Computed values

GGA-PBEsol predicts that cubic lanthanum zirconate in Fd-3m has a volume of the unit cell of 1238 Å³ and a number of formula units Z of 8.
GGA-PBEsol gives Ir2ZnB2 in I4/mmm a volume of the unit cell (Z = 2) of 110.1 Å³.
MACE-MPA-0+D3(BJ) (machine-learned potential) gives monoclinic magnesium metasilicate in C2/m a volume of the unit cell of 184.3 Å³ and a number of atoms in the cell of 20.
PET-OMat-S (machine-learned potential) predicts that Zn2HgS3 in Cmc21 has a volume of the unit cell (24 atoms) of 532.7 Å³.
PBE+U predicts that orthorhombic NaNiSi$_2$O$_6$ in C222 has a volume of the unit cell of 290.6 Å³, a number of atoms in the cell of 20 and a volume per atom of 14.53 Å³.
r²SCAN gives orthorhombic ScCd$_2$ in Cmcm a volume of the unit cell (Z = 4) of 257.8 Å³.
HSE06+D3(BJ) gives monoclinic NbSn$_2$PtS$_8$ in P2/m a volume of the unit cell (Z = 1) of 244.6 Å³.
r²SCAN predicts that cubic Ca$_6$ZrS$_8$ in Fm-3m has a volume of the unit cell of 1447 Å³ and a number of atoms in the cell of 60.
r2SCAN+rVV10 gives AlTa4Se8 in F-43m a volume of the unit cell of 1122 Å³ and a number of formula units Z of 4.
rigid-ion Morse (force field) predicts that MnAl2O4 spinel in Fd-3m has a volume of the unit cell (56 atoms) of 547.7 Å³.
r²SCAN predicts that tetragonal Ti$_2$RuZn in P4/mmm has a volume of the unit cell (4 atoms) of 59.28 Å³.
r2SCAN+D4 gives NH4HPI3 in P-1 a volume of the unit cell of 429.4 Å³, a number of formula units Z of 2 and a volume per atom of 21.47 Å³.
r²SCAN gives Ca2Pt2Ga in C2/c a volume of the unit cell (20 atoms) of 422.0 Å³.
PET-OMat-S (machine-learned potential) gives Hf2ZrV2O10 in R3m a volume of the unit cell (hexagonal axes) of 464.5 Å³ and a number of formula units Z of 3.
r2SCAN+rVV10 gives tetragonal MnGa$_2$ in I4/mmm a volume of the unit cell (18 atoms) of 275.9 Å³.
r²SCAN gives BaZrO3 in P63/mmc a volume of the unit cell (30 atoms) of 463.8 Å³.
r²SCAN predicts that Hf2ZrNi4Si4 in Immm has a volume of the unit cell of 306.5 Å³ and a number of atoms in the cell of 22.
HSE gives monoclinic Zr$_2$NiS$_4$ in Cm a volume of the unit cell (14 atoms) of 269.8 Å³.
HISS predicts that tetragonal FePt$_2$Hg in P4/mmm has a volume of the unit cell of 63.40 Å³ and a number of atoms in the cell of 4.
GGA-PBEsol predicts that trigonal Cu$_2$GaInO$_4$ in P-3m1 has a volume of the unit cell of 98.41 Å³ and a number of formula units Z of 1.
r²SCAN predicts that Y4MoAl3 in I4/mmm has a volume of the unit cell of 370.6 Å³ and a number of atoms in the cell of 16.
r2SCAN+rVV10 gives tetragonal LuCuAs$_2$ in P4/nmm a volume of the unit cell (Z = 2) of 141.1 Å³ and a volume per atom of 17.64 Å³.
r2SCAN+SOC predicts that tetragonal cobalt distannide in I4/mcm has a volume of the unit cell of 216.2 Å³, a number of formula units Z of 4 and a volume per atom of 18.01 Å³.
r2SCAN+rVV10 gives triclinic AuCAs in P-1 a volume of the unit cell of 825.6 Å³, a number of atoms in the cell of 48 and a volume per atom of 17.20 Å³.